Computed values

Q: What does r2SCAN0 give for CaMg₂F₆ (space group C2/m)?
A: The total spin moment is 0.00 μB/formula unit.

Task: estimate the DFT (r2SCAN) result for CsAuPo (space group P63/mmc).
Answer: total spin moment 0.00 μB/formula unit

Task: estimate the DFT (r2SCAN) result for Na3Cr2TiS6 (space group C2/m).
Answer: total spin moment 0.00 μB/formula unit

Task: estimate the hybrid DFT (HSE06) result for MnFCl (space group F-43m) (remark: not the ground state).
Answer: total spin moment 5.00 μB/formula unit

Task: estimate the r2SCAN+rVV10 result for CuCdGaS₃ (space group P4̄).
Answer: total spin moment 0.00 μB/formula unit

Q: What does TPSS give for Mn₅Se₈ (space group C2/m) (remark: another spin order may be lower)?
A: The total spin moment is 2.27 μB/formula unit.

Q: What does DFT (r2SCAN) give for W₂Ir₃Co₃ (space group P6̄m2) (remark: another spin order may be lower)?
A: The total spin moment is 3.33 μB/formula unit.

Task: estimate the r2SCAN+rVV10 result for niobium tetrafluoride (NbF₄) (space group I4/mmm).
Answer: total spin moment 0.00 μB/formula unit